Simulation summary

crystal, space group, method, result
tetragonal V5CrAl2, I4/mmm, r2SCAN, Neel temperature 330 K; mean field temperature 451 K; magnon bandwidth 491 meV; fastest magnon speed 86 km/s
triclinic C12H16MoO6S4, P-1, r2SCAN+rVV10, mean Bader basin volume (Mo) 12.9 Å³; mean Bader basin volume (H) 6.0 Å³; mean Bader basin volume (C) 9.8 Å³; mean Bader basin volume (O) 16.4 Å³; mean Bader basin volume (S) 16.4 Å³